Computed values

Q: What does PBEsol+DMFT give for FeZn2 in Cmcm?
A: The Sommerfeld coefficient γ is 53.55 mJ/(mol K²).

Task: estimate the PBEsol+DMFT result for V6TeSe in P3.
Answer: Sommerfeld coefficient γ 16.112 mJ/(mol K²)

Q: What does PBEsol+DMFT give for PdPtCu2O4 in P2/m?
A: The Sommerfeld coefficient γ is 35.984 mJ/(mol K²).

Q: What does PBEsol+DMFT give for VCo6Ge in P4/mmm ((001) in-plane biaxial strain of -0.5%)?
A: The Sommerfeld coefficient γ is 55.392 mJ/(mol K²).